Computed values

KCa2Ta3O10 [No. 4]
functional: r2SCAN meta-GGA
unit cell volume: 826.2 Å³
number of formula units Z: 4
volume per atom: 12.91 Å³

Al7Sb [P-6m2]
functional: r2SCAN meta-GGA
unit cell volume: 141.4 Å³
number of atoms in the cell: 8